Simulation summary

compound; functional; remark; result
glassy Se-Ge-As (25 at.% Ge and 10 at.% As, balance Se); r2SCAN with HSE06's shift; "a learned potential made the glass; this method failed a lab check: Tauc gap, between like materials"; calculated Tauc gap 1.660 eV
glassy hafnium zirconium tantalum oxide (Zr/(Hf+Zr+Ta) = 0.39, Ta/(Hf+Zr+Ta) = 0.18); r2SCAN with HSE06's shift; a learned potential made the glass; "calculated Tauc gap 4.995 eV; refractive index at 633 nm 2.141"
glassy Ge-S-Te-Se (21 at.% S, 21 at.% Te and 18 at.% Se, balance Ge); r2SCAN with HSE06's shift; "a learned potential made the glass; this method failed a lab check: Tauc gap, between like materials"; calculated Tauc gap 0.937 eV
glassy HfLuON (25 at.% Hf, 16 at.% Lu, 29.5 at.% O and 29.5 at.% N); r2SCAN with HSE06's shift; a learned potential made the glass; "calculated Tauc gap 3.15 eV; refractive index at 633 nm 2.439"
glassy Se-Ga-Ge (26 at.% Ga and 25 at.% Ge, balance Se); r2SCAN with HSE06's shift; "a learned potential made the glass; this method failed a lab check: Tauc gap, between like materials"; calculated Tauc gap 1.053 eV
glassy silicon boron oxide (Si0.94B0.06O1.97); r2SCAN with HSE06's shift; a learned potential made the glass; "calculated Tauc gap 8.222 eV; refractive index at 633 nm 1.462"
glassy AlHfLaON (29 at.% Al, 7.4 at.% Hf, 6.9 at.% La, 32.9 at.% O and 23.8 at.% N); r2SCAN with HSE06's shift; a learned potential made the glass; "calculated Tauc gap 3.970 eV; refractive index at 633 nm 2.054"
glassy Se-Si-In (22 at.% Si and 20 at.% In, balance Se); r2SCAN with HSE06's shift; "a learned potential made the glass; this method failed a lab check: Tauc gap, between like materials"; calculated Tauc gap 1.55 eV
glassy tantalum hafnium niobium oxide (Hf/(Ta+Hf+Nb) = 0.21, Nb/(Ta+Hf+Nb) = 0.08); r2SCAN with HSE06's shift; a learned potential made the glass; "calculated Tauc gap 4.605 eV; refractive index at 633 nm 2.129"
amorphous Al52Ti39Ba9 oxide; r2SCAN with HSE06's shift; a learned potential made the glass; "calculated Tauc gap 4.317 eV; refractive index at 633 nm 1.947"
glassy silicon lanthanum zirconium oxide (La/(Si+La+Zr) = 0.25, Zr/(Si+La+Zr) = 0.25); r2SCAN with HSE06's shift; a learned potential made the glass; "calculated Tauc gap 5.80 eV; refractive index at 633 nm 1.813"
glassy As-Se-Ge (31 at.% Se and 30 at.% Ge, balance As); r2SCAN with HSE06's shift; "a learned potential made the glass; this method failed a lab check: Tauc gap, between like materials"; calculated Tauc gap 0.864 eV
glassy Ge-S-Te-Se (30 at.% S, 24 at.% Te and 5 at.% Se, balance Ge); r2SCAN with HSE06's shift; "a learned potential made the glass; this method failed a lab check: Tauc gap, between like materials"; calculated Tauc gap 0.873 eV
glassy titanium tantalum yttrium oxide (Ta/(Ti+Ta+Y) = 0.35, Y/(Ti+Ta+Y) = 0.25); r2SCAN with HSE06's shift; a learned potential made the glass; "calculated Tauc gap 4.307 eV; refractive index at 633 nm 2.156"
amorphous Nb51Ta49 oxide; r2SCAN with HSE06's shift; a learned potential made the glass; "calculated Tauc gap 4.235 eV; refractive index at 633 nm 2.153"
glassy yttrium hafnium oxide (Y0.93Hf0.07O1.535); r2SCAN with HSE06's shift; a learned potential made the glass; "calculated Tauc gap 5.266 eV; refractive index at 633 nm 2.004"